Calculated properties

| crystal | space group | functional | result |
|---|---|---|---|
| Tl2PtBrCl5 | I4mm | r2SCAN+rVV10 | computed smallest valence-to-conduction band separation at the same k-point 1.61 eV; computed band gap including spin-orbit coupling 1.44 eV |
| Ca3STe2 | P-3m1 | M08-HX | computed E_g 4.35 eV |